| formula | space group | method | result |
|---|---|---|---|
| Tb4SiSe3 | I4/mmm | DFT (r2SCAN) | cell volume 390.1 Å³; number of atoms in the cell 16; volume per atom 24.38 Å³ |
| ZrHf$_2$S$_2$Se$_4$ | P3m1, trigonal | r2SCAN+D3(BJ)+SOC | cell volume (9 atoms) 218.9 Å³; volume per atom 24.33 Å³ |
| LiGaF$_3$ | P-1, triclinic | DFT (r2SCAN) | cell volume 125.5 Å³; number of formula units Z 2; volume per atom 12.55 Å³ |
| Si$_3$C$_2$S$_2$ | P4$_2$/nmc, tetragonal | r2SCAN+D4 | cell volume 202.7 Å³; number of formula units Z 2 |
| TaAs (tantalum arsenide) | I4$_1$md, tetragonal | DFT (PBE) | cell volume 140.9 Å³; number of formula units Z 4 |
| WTiIr$_2$ | Pmm2, orthorhombic | DFT (PBEsol) | cell volume 58.98 Å³; number of atoms in the cell 4; volume per atom 14.74 Å³ |
| NaEuCd$_2$ | P4/mmm, tetragonal | SevenNet-l3i5 (machine-learned potential) | cell volume 120.1 Å³; number of atoms in the cell 4; volume per atom 30.02 Å³ |
| Ba$_2$Pt$_3$AuBi$_4$ | P-4m2, tetragonal | r2SCAN+rVV10 | cell volume (Z = 1) 265.3 Å³ |
| Y$_5$Al$_3$O$_{12}$ | P-1, triclinic | DFT (PBE) | cell volume 229.7 Å³; number of atoms in the cell 20 |
| BaHf(BO$_3$)$_2$ | R-3, rhombohedral | DFT (r2SCAN) | cell volume (hexagonal axes, 30 atoms) 390.6 Å³ |
| Rb$_3$TlCl$_4$ | I4/mmm, tetragonal | r2SCAN+D3(BJ)-ATM | cell volume 554.5 Å³; number of formula units Z 2 |
| PtCu$_2$ | P-3m1, trigonal | CHGNet 0.3.0 (machine-learned potential) | cell volume 40.37 Å³; number of atoms in the cell 3; volume per atom 13.46 Å³ |
| Cd2Si2Bi3Sb | C2 | r2SCAN50+SOC | cell volume (Z = 2) 501.4 Å³; volume per atom 31.34 Å³ |
| Hg$_3$GeS$_4$ | P1, triclinic | r2SCAN+D3(BJ) | cell volume 188.0 Å³; number of atoms in the cell 8; volume per atom 23.51 Å³ |
| hexagonal-diamond germanium | P6$_3$/mmc, hexagonal | DFT (r2SCAN) | cell volume (4 atoms) 91.33 Å³; volume per atom 22.83 Å³ |
| Ga$_3$AlP$_2$As$_2$ | Cmm2, orthorhombic | DFT (r2SCAN) | cell volume 344.2 Å³; number of atoms in the cell 16 |
| La2RhNiB2N2 | P-4m2 | DFT (PBEsol) | cell volume 105.1 Å³; number of formula units Z 1; volume per atom 13.14 Å³ |
| θ-tantalum mononitride | - | PET-MAD-S 1.6 (machine-learned potential) | cell volume (Z = 1) 21.46 Å³ |
| Zn$_3$Sb$_2$ (trizinc diantimonide) | P4$_2$/nmc, tetragonal | r2SCAN+rVV10 | cell volume (40 atoms) 969.6 Å³ |
| YbIr | Pm-3m, cubic | DFT (r2SCAN) | cell volume 37.84 Å³; number of formula units Z 1; volume per atom 18.92 Å³ |
| Y2B | R-3m | DFT (LDA) | cell volume (hexagonal axes) 208.6 Å³; number of formula units Z 3; volume per atom 23.18 Å³ |
| Co$_8$Ir | I4/mmm, tetragonal | DFT (r2SCAN) | cell volume (18 atoms) 204.7 Å³ |
| Sc$_5$In$_4$Sn | P4/mmm, tetragonal | DFT (r2SCAN) | cell volume 224.4 Å³; number of formula units Z 1; volume per atom 22.44 Å³ |
| CdV2Te4 | C2/m | HSE12 | cell volume 371.0 Å³; number of atoms in the cell 14; volume per atom 26.50 Å³ |
| Mg17Ni8Ga9O17 | P4/mmm | DFT (r2SCAN) | cell volume (Z = 1) 526.8 Å³ |
| cristobalite-type PNO | I2$_1$2$_1$2$_1$, orthorhombic | MACE-MPA-0 (machine-learned potential) | cell volume (Z = 4) 158.3 Å³; volume per atom 13.19 Å³ |
| V$_2$Al$_3$Zn$_3$ | C222, orthorhombic | DFT (PBEsol) | cell volume (16 atoms) 224.8 Å³; volume per atom 14.05 Å³ |
| LiGa$_2$ | P6/mmm, hexagonal | DFT (PBE) | cell volume 52.51 Å³; number of formula units Z 1 |
| NiAs-type manganese antimonide | P6$_3$/mmc, hexagonal | DFT (r2SCAN) | cell volume (Z = 2) 86.44 Å³ |
| PoSe$_3$ | P-3m1, trigonal | optB86b-vdW | cell volume 328.9 Å³; number of atoms in the cell 12 |
| Cu2MoCl6 | R3 | rev-vdW-DF2 | cell volume (hexagonal axes) 589.8 Å³; number of atoms in the cell 27 |
| Hg$_7$S$_3$Te$_4$ | R3m, rhombohedral | DFT (r2SCAN) | cell volume (hexagonal axes, 42 atoms) 1319 Å³ |